crystal	symmetry	method	remark	net magnetic moment [μB per formula unit]
CrFe3	P63/mmc	r²SCAN+SOC	doubtful; another spin order may be lower	3.85
tetragonal Al2SbAs	P-4m2	r²SCAN+rVV10	-	0.00